Ba2 O6 Ti1 Zr1 (P4/mmm, #123); rigid-ion Morse (force field); unit cell volume 137.7 Å³; number of formula units Z 1
Am1 Cu2 Nb1 O8 Ra2 (P4/mmm, #123); r2SCAN meta-GGA; cell volume (14 atoms) 194.2 Å³
Nb1 Ni4 (I4/m, #87); DFT-LDA; unit-cell volume 113.2 Å³; number of formula units Z 2
Ba2 In1 O6 Ta1 (P4/mmm, #123); r2SCAN+rVV10; conventional cell volume (Z = 1) 142.8 Å³; volume per atom 14.28 Å³
Al1 As2 K2 Na1 (Ibam, #72); r2SCAN+rVV10; unit cell volume 638.6 Å³; number of atoms in the cell 24
Ag1 Au4 Sr1 (Cmmm, #65); GGA-PBEsol; cell volume 252.1 Å³; number of formula units Z 2
Se6 Sn5 (C2/m, #12); r2SCAN+rVV10; conventional cell volume (22 atoms) 594.9 Å³; volume per atom 27.04 Å³
Ga1 In1 P1 Sb1 (P3m1, #156); GGA-PBEsol; conventional cell volume 215.8 Å³; number of formula units Z 2
Mn3CuAl4 (Pmmm); r2SCAN meta-GGA; unit cell volume (8 atoms) 108.1 Å³
Sc2O (P4/nmm); GGA-PBEsol; unit-cell volume (Z = 2) 88.99 Å³
ScNiSi2 (Cmcm); r2SCAN meta-GGA; cell volume V (Z = 4) 235.5 Å³
beta-cristobalite-type GeO2 (I-42d, #122); PET-MAD-S 1.6+D3(BJ) (machine-learned potential); cell volume 187.1 Å³; number of atoms in the cell 12
CaIn2P2 (R-3m); r2SCAN meta-GGA; unit-cell volume (hexagonal axes, Z = 3) 372.8 Å³
As2 K5 N9 O4 (Cm, #8); r2SCAN+rVV10; cell volume 701.6 Å³; number of atoms in the cell 40
Ni4 Se1 Te3 (R3m, #160); PET-OMat-S (machine-learned potential); unit cell volume (hexagonal axes) 524.6 Å³; number of formula units Z 3
Ca4 Ga1 Ni4 (C2/m, #12); GGA-PBEsol; conventional cell volume (Z = 2) 353.8 Å³